Calculated properties

r2SCAN0 run on AuGaTe2 [I-42d], +2.4% uniaxial strain along [110] finished: average volume per atom = 29.7 Å³ per atom
PBEsol run on Ba2MgSO6 [Fm-3m, #225], (110) slab, 5.5 Å thick film finished: surface ionization potential (IP) = 4.75 eV
r²SCAN run on W4Al11 [P-1, #2] finished: shortest W–Al distance = 2.55 Å, Al–Al nearest-neighbor distance = 2.59 Å
MACE-MPA-0 (machine-learned potential) run on Cd4HgS4Te [Cm, #8] finished: average volume per atom = 28.2 Å³ per atom
r²SCAN run on Cs2LiCrH6 [P-3m1, #164] finished: asymptotic Curie temperature = -2.8 K
r2SCAN with HSE06 band edges run on wurtz-stannite Ag2CdSiS4, S vacancy defect, Wyckoff site 2a, x = 0, y = 0.39, z = 0.87 finished: zero-phonon line energy E_ZPL for capture of a hole by the defect with charge -1 = 1.82 eV, lattice relaxation energy for hole capture by the -1 charge state = 0.32 eV, mean energy of the phonons coupled to hole capture by a centre of charge -1 = 28 meV, classical nonradiative hole-trapping barrier (defect charge -1 before capture) = 1.77 eV, peak photon energy emitted if hole capture by the -1 charge state is radiative = 1.50 eV, emission FWHM at room temperature for hole capture in charge state -1 = 0.32 eV
r2SCAN+rVV10 run on RbNaTl2Cl4 [P2/m, #10] finished: Bader partial charge averaged over Rb sites = 0.84 e, Bader partial charge averaged over Na sites = 0.90 e, Bader partial charge averaged over Tl sites = 0.72 e, Bader partial charge averaged over Cl sites = -0.80 e
r²SCAN run on WRu6Ir [P-6m2, #187] finished: G = 211 GPa, Young's modulus E = 525 GPa
r²SCAN run on Al5P3Se3 [Pmm2, #25] finished: r2SCAN-BTE κ_l ∥ a at room temperature = 24.61 W m⁻¹ K⁻¹, r2SCAN lattice thermal conductivity κ_L in the b direction at room temperature from the phonon Boltzmann equation = 10.03 W m⁻¹ K⁻¹, r2SCAN BTE lattice thermal conductivity along c at room temperature = 12.43 W m⁻¹ K⁻¹, mean free path above which phonons carry half of the heat at room temperature (Boltzmann transport, r²SCAN) = 79.4 nm, isotope-pure κ_ph at room temperature, averaged over directions (BTE, r2SCAN) = 16.71 W m⁻¹ K⁻¹, four-phonon (4ph) share of scattering among the phonons responsible for heat transport at room temperature from the Peierls–Boltzmann equation in r2SCAN = 11.7 %
r²SCAN run on NdRh3C [Pm-3m], (111) surface, ending in half a plane of C over NdRh3 finished: C surface-atom displacement along the outward normal, referenced to the slab center = -0.42 Å
r2SCAN+rVV10 with HSE06 band edges run on TlNdS2 [R-3m], N on S's site, in the growth that favours it most finished: defect formation energy E^f for a mid-gap Fermi level = 1.87 eV
strained cells' stresses (r2SCAN+rVV10) run on KGaSb4 [Pnma, #62] finished: longitudinal elastic stiffness given to AMSET = 51 GPa
r²SCAN run on epsilon-Cu3Sn [Cmcm] (remark: metallic, and in good metals electrons carry most of the heat) finished: bulk modulus divided by modulus of rigidity = 2.72, longitudinal sound velocity v_L = 4.50 km s⁻¹, v_t = 2.23 km s⁻¹, average sound velocity = 2.51 km s⁻¹, T_D = 309 K, minimum phonon thermal conductivity = 0.86 W m⁻¹ K⁻¹
HSE06 run on IrB2 [Pmmn, #59] (remark: doubtful: it includes the strain energy of another functional's geometry) finished: ΔE_f = -0.15 eV/atom
r2SCAN+rVV10 run on melt-quenched amorphous Ge0.84Pb0.16O1.84 (remark: a learned potential made the glass; this method failed its lab check; its conductivities tend to be low) finished: 100 K thermal conductivity by the Allen-Feldman (AF) method = 0.323 W m⁻¹ K⁻¹, 150 K thermal conductivity by the Allen-Feldman (AF) method = 0.406 W m⁻¹ K⁻¹, 200 K thermal conductivity by the Allen-Feldman (AF) method = 0.457 W m⁻¹ K⁻¹, 250 K thermal conductivity by the Allen-Feldman (AF) method = 0.492 W m⁻¹ K⁻¹, 400 K thermal conductivity by the Allen-Feldman (AF) method = 0.551 W m⁻¹ K⁻¹, 500 K thermal conductivity by the Allen-Feldman (AF) method = 0.572 W m⁻¹ K⁻¹
r²SCAN run on Ti3MoAl2 [Cmmm, #65] finished: average volume per atom = 16.0 Å³ per atom